Formula	Space group	Functional	Calculated band gap [eV]
NaBa₃US₆	R-3c, No. 167	HSE06 hybrid DFT	2.72
Ga₂GeTe	I-42d, No. 122	an optimally tuned hybrid with spin-orbit coupling	1.04